With DFT (PBEsol), we obtain for Ba3In2As4 [C2/c] an electron effective mass of 0.13 m_e.
Calculations on Ge1 O6 Sr1 Te1 [P312] with r2SCAN meta-GGA yield a second-order elastic constant C11 of 260 GPa, a second-order elastic constant C12 of 111 GPa, a second-order elastic constant C13 of 55.7 GPa, a second-order elastic constant C33 of 129 GPa, a second-order elastic constant C44 of 45.2 GPa and a second-order elastic constant C15 of -19.9 GPa.
Calculations on Cl6 Fr2 Li1 Tl1 [Fm-3m] with r2SCAN+rVV10 yield a convex hull distance ΔE_hull of 0.0 meV per atom, a ρ of 5.11 g/cc and a formation energy E_f calculated with spin–orbit coupling (SOC) of -1.785 eV/atom.
With r2SCAN+U and HSE06, we obtain for B1 Na2 O5 U1 [Cmcm] a static relative permittivity of 12.7.
With rev-vdW-DF2, we obtain for Fe1 Mn1 Ni8 Pt2 [C2/m] a computed electronic band gap of 0.00 eV.
With r2SCAN meta-GGA, we obtain for Er1 Li1 S2 [R-3m] a root-mean-square displacement of Li along one axis at 298 K of 0.187 Å, a root-mean-square displacement of Er along one axis at 298 K of 0.086 Å and a root-mean-square displacement of S along one axis at 298 K of 0.088 Å.
Calculations on the (10-11) Al3 Th1 surface [P6_3/mmc] (terminated by 2 Al, with Th beneath) with r2SCAN meta-GGA yield a directionally averaged tensile surface stress of 0.5 N/m.
With HSE06 hybrid DFT, we obtain for TcBr3 [Pmmn] an electronic contribution to the dielectric constant of 5.24, an index of refraction of 2.29, an optical birefringence of 0.726, a reflectivity below the band gap of 0.154 and an electronic polarizability αe of 15.3 Å³ per formula unit.
Calculations on Al3 N4 Y1 [Cm] with r2SCAN meta-GGA yield a smallest principal value of the conduction-band effective mass tensor of 0.27 m_e, a heaviest principal electron mass of 0.35 m_e, a vertical energy gap from the conduction band edge to the next band up of 1.50 eV, a minimum energy separation to the next conduction band for states near the CBM of 1.30 eV, an abs(Ec↑ − Ec↓) of 0.00 eV and a smallest principal effective mass of holes of 1.51 m_e.
With r2SCAN meta-GGA, we obtain for Cu3 La1 O4 [Pm-3n] a mean force-constant self-term for La of 193 N/m, a mean force-constant self-term for Cu of 139 N/m and a mean force-constant self-term for O of 125 N/m.
Calculations on Ga2 Hf3 [P4/mbm] with DFT (PBEsol) (remark: without LO-TO splitting) yield a top zone-centre optical mode of 254 cm⁻¹.
With r2SCAN+U, we obtain for Mg1 O5 Si1 V1 [Cc] a mh at 4° to the (100) plane normal of 2.4 m_e, a m*h,b of 4.9 m_e and a hole effective mass at 4° from the c axis of 28 m_e.
With r2SCAN meta-GGA, we obtain for Mg2ZnN2 [I4/mmm] (at 600 K) a median heat-carrier MFP of 13 nm, a median vg of heat-carrying phonons of 4.2 km/s and a thermal-conductivity-weighted median phonon lifetime of 3.1 ps.
With r2SCAN meta-GGA, we obtain for K3 O9 Os2 Sc1 [P-3m1] a DOS at the Fermi level (SOC included) of 0.26 per eV per atom and a cohesive energy including spin-orbit coupling of 5.10 eV/atom.
Calculations on Be1 Cd1 O4 Zn2 [I-42m] with PBE0 yield a computed Eg (direct) of 3.418 eV, a Hill shear modulus of 54.16 GPa, an aggregate Young's modulus Y (VRH) of 144.9 GPa, an elastic constant C11 of 219.0 GPa, an elastic constant C12 of 133.3 GPa and an elastic constant C13 of 129.5 GPa.
With r2SCAN meta-GGA, we obtain for Cu1 Ga3 O6 [R3] a ρ of 6.37 g/cc, an E_hull (compound itself excluded from the hull) of 51 meV per atom and a cohesive energy (E_coh) of 4.62 eV/atom.
Calculations on monoclinic Ga2S3 (temperature: 300, bands: hse06, carriers: electrons, doping: 19) with strained cells' levels (r2SCAN, without spin-orbit coupling) yield a deformation potential Ξ of the conduction band of 4.7 eV.
With r2SCAN with HSE06 band edges, we obtain for Si-site P in petedunnite (CaZnSi2O6) a (+1/-1) level relative to the valence band maximum of 4.64 eV and a (+1/-1) level's depth below the conduction band minimum of 1.53 eV.
With r2SCAN meta-GGA, we obtain for Re2 Si2 Y1 [I4/mmm] a formation energy per atom of -0.51 eV/atom.
With HSE06 hybrid DFT, we obtain for Ca-site La paired with Ca-site La in cubic CaF2 (remark: shallow levels aren't counted) a highest stable charge state of 2 e.
Calculations on pyrite FeS2 [Pa-3] with r2SCANh yield a spin moment per Fe atom of 0.00 μ_B.
With r2SCAN meta-GGA, we obtain for Ir1 Mo3 Ta4 [Pmmm] (+1.6% isotropic strain within the (001) plane) a longest Ta–neighbour distance in the first coordination sphere of 2.824 Å and a relative change in the (001) interplanar spacing of -1.571 %.
Calculations on Ca2 O8 Si3 [C2/m] with HSE06 hybrid DFT yield an average distance from the Si site to its 6 nearest neighbors of 1.806 Å.
Calculations on LiPbCrCl6 [P-31c] with r2SCAN+U yield a formation energy per atom of -1.52 eV/atom.